First-principles data

[r2SCAN+rVV10 with HSE06 band edges] CaO (100) (Fm-3m) deposited on CdS (10-10) (P63mc): valence offset (film less substrate) = -1.10 eV, conduction offset (film less substrate) = 2.02 eV
[r²SCAN] SnNi3La2Ge4 (space group P-4m2): electrons per atom (filled shells, Sn 5s) = 1.2, band centre from the Fermi level (filled shells, Sn 5s) = -8.55 eV, electrons per atom (filled shells, Sn 5p) = 2.5, band centre from the Fermi level (filled shells, Sn 5p) = -4.42 eV, electrons per atom (filled shells, Ge 4s) = 1.4, band centre from the Fermi level (filled shells, Ge 4s) = -8.94 eV
[r²SCAN] ordered Sr0.2Ca0.8O (space group C2/m): vibrational free energy (50 K) = 51 meV/atom, vibrational free energy (100 K) = 50 meV/atom, vibrational free energy (200 K) = 41 meV/atom, vibrational free energy (298 K) = 23 meV/atom, vibrational free energy (600 K) = -72 meV/atom, vibrational free energy (1000 K) = -255 meV/atom
[HSE06] AuMnAg2Cl6 (space group P1): calculated least direct gap = 0.20 eV